Calculated properties

Crystal & Symmetry & Case & Theory & Deformation potential constant E1 for electrons [eV] \\
\hline
hexagonal ZrI2 (zirconium diiodide) & P6_3/mmc, No. 194 & temperature: 600, bands: hse06, carriers: electrons, doping: 19 & strained cells' levels (r2SCAN, without spin-orbit coupling) & 1.8 \\
K2InAlSn4 & Cc & temperature: 900, bands: hse06, carriers: electrons, doping: 19 & strained cells' levels (r2SCAN, without spin-orbit coupling) & 1.3 \\
CdGaPS & R3m & - & strained cells' levels (r2SCAN, without spin-orbit coupling) & 7.1 \\
orthorhombic Y2TeS2 & Immm, No. 71 & - & strained cells' levels (r2SCAN, without spin-orbit coupling) & 3.9 \\